First-principles data

Ti2Cr2C3N [R-3m], (11-20) surface, 4.4 Å film / PBEsol+DMFT / Sommerfeld coefficient γ: 18.848 mJ/(mol K²)
a-Ti0.85Bi0.1W0.05Ox / r2SCAN+rVV10 (remark: a learned potential made the glass) / lattice vibrational entropy at room temperature: 2.16 k_B per atom / ZPVE: 72.7 meV atom⁻¹
Cu3AlS4 (copper aluminum sulfide) [I-42m], +0.75% uniaxial strain along [001] / PBEsol+DMFT / Sommerfeld coefficient γ: 15.264 mJ/(mol K²)
LaMg12 intermetallic [I4/mmm] / r²SCAN / hull distance: 0.0 meV atom⁻¹ / cohesive energy per atom: 1.95 eV per atom / density of states at the Fermi level: 0.37 per eV per atom / unrenormalised electronic heat capacity coefficient: 11.3 mJ/(mol K²) / density: 2.27 g/cm3
Ca2Cu4AgGe3 (calcium copper silver germanide) [P-4m2] / r²SCAN / hull distance: 52 meV atom⁻¹ / cohesive energy per atom: 3.74 eV per atom / density of states at the Fermi level: 0.36 per eV per atom / unrenormalised electronic heat capacity coefficient: 8.6 mJ/(mol K²) / density: 6.23 g/cm3
MnCo3 [I4/mmm] / PBEsol+DMFT / Sommerfeld coefficient γ: 44.12 mJ/(mol K²)
AgMnOSe [P4/nmm] / r²SCAN / hull distance: 150 meV atom⁻¹ / cohesive energy per atom: 3.80 eV per atom / density of states at the Fermi level: 0.27 per eV per atom / unrenormalised electronic heat capacity coefficient: 2.52 mJ/(mol K²) / density: 5.65 g/cm3
AgCu2Al intermetallic [P-6m2] / PET-OMAD-S (machine-learned potential) / standard entropy at 298.15 K: 136.64 J/(mol K)
Zr5Ru4Zn intermetallic [P4/mmm] / r²SCAN / hull distance: 7 meV atom⁻¹ / cohesive energy per atom: 6.14 eV per atom / density of states at the Fermi level: 0.19 per eV per atom / unrenormalised electronic heat capacity coefficient: 4.4 mJ/(mol K²) / density: 8.78 g/cm3
SrMgGe (strontium magnesium germanide) [P4/nmm] / r²SCAN / hull distance: 0.0 meV atom⁻¹ / cohesive energy per atom: 3.10 eV per atom / density of states at the Fermi level: 0.019 per eV per atom / unrenormalised electronic heat capacity coefficient: 0.12 mJ/(mol K²) / density: 3.90 g/cm3
MgCN2 [C2/m] / r²SCAN / mean linear thermal expansivity at room temperature: 10.47 10⁻⁶/K / macroscopic Grüneisen parameter at room temperature: 1.262 / Cp at room temperature: 64.60 J/(mol K) / standard entropy at 298.15 K: 54.52 J/(mol K)
ZnGaAlSe4 (zinc gallium aluminum selenide) [I-4] / r²SCAN / S_vib(50 K): 28.7 J/(mol K) / S_vib(100 K): 84.0 J/(mol K) / S_vib(200 K): 174.3 J/(mol K) / S_vib(298 K): 236.6 J/(mol K) / S_vib(600 K): 353.5 J/(mol K) / S_vib(1000 K): 441.7 J/(mol K)
Ta2V2CN [P3m1], on the lattice of Ta2Nb2CN / PBEsol+DMFT / Sommerfeld coefficient γ: 11.478 mJ/(mol K²)
HfIr7 intermetallic [Fm-3m] / r²SCAN / hull distance: 11 meV atom⁻¹ / cohesive energy per atom: 7.44 eV per atom / density of states at the Fermi level: 0.60 per eV per atom / unrenormalised electronic heat capacity coefficient: 11.28 mJ/(mol K²) / density: 21.46 g/cm3 / formation energy with SOC: -0.410 eV per atom
TiTa2Mn3 intermetallic [P4/mmm] / r²SCAN / hull distance: 12 meV atom⁻¹ / cohesive energy per atom: 5.17 eV per atom / density of states at the Fermi level: 0.46 per eV per atom / unrenormalised electronic heat capacity coefficient: 6.48 mJ/(mol K²) / density: 11.52 g/cm3 / formation energy with SOC: -0.129 eV per atom
PdPtTe [C2/m] / r2SCAN+rVV10 / hull distance: 111 meV atom⁻¹ / cohesive energy per atom: 4.54 eV per atom / density of states at the Fermi level: 0.44 per eV per atom / unrenormalised electronic heat capacity coefficient: 3.09 mJ/(mol K²) / density: 11.16 g/cm3 / formation energy with SOC: -0.159 eV per atom
CaIrZn2 intermetallic [Cmcm] / r²SCAN / hull distance: 66 meV atom⁻¹ / cohesive energy per atom: 3.43 eV per atom / density of states at the Fermi level: 0.45 per eV per atom / unrenormalised electronic heat capacity coefficient: 4.20 mJ/(mol K²) / density: 7.98 g/cm3 / formation energy with SOC: -0.375 eV per atom
Ni2PtAl3 intermetallic [P3m1] / PBEsol+DMFT / Sommerfeld coefficient γ: 7.518 mJ/(mol K²)
Rh2PtSn2 [Cmc21] / r²SCAN / hull distance: 70 meV atom⁻¹ / cohesive energy per atom: 5.01 eV per atom / density of states at the Fermi level: 0.42 per eV per atom / unrenormalised electronic heat capacity coefficient: 4.95 mJ/(mol K²) / density: 12.45 g/cm3 / formation energy with SOC: -0.379 eV per atom
K3Zn2F8 (potassium zinc fluoride) [R-3m] / r²SCAN / hull distance: 125 meV atom⁻¹ / cohesive energy per atom: 3.50 eV per atom / density of states at the Fermi level: 0.83 per eV per atom / unrenormalised electronic heat capacity coefficient: 25.3 mJ/(mol K²) / density: 3.17 g/cm3
Co4Ni5Pt intermetallic [Amm2], +5.4% shear strain between [100] and [001] / PBEsol+DMFT / Sommerfeld coefficient γ: 194.7 mJ/(mol K²)
NbH (niobium hydride) [Cccm] / PBEsol+DMFT / Sommerfeld coefficient γ: 1.378 mJ/(mol K²)
Ta4Ru5In [P4/mmm] / r²SCAN / hull distance: 60 meV atom⁻¹ / cohesive energy per atom: 6.94 eV per atom / density of states at the Fermi level: 0.75 per eV per atom / unrenormalised electronic heat capacity coefficient: 17.7 mJ/(mol K²) / density: 14.03 g/cm3 / formation energy with SOC: -0.379 eV per atom
Ba3Fe2NbO9 (barium iron niobium oxide) [P-3m1] / r2SCAN+U / S_vib(50 K): 20 J/(mol K) / S_vib(100 K): 86 J/(mol K) / S_vib(200 K): 230 J/(mol K) / S_vib(298 K): 345 J/(mol K) / S_vib(600 K): 584 J/(mol K) / S_vib(1000 K): 770 J/(mol K)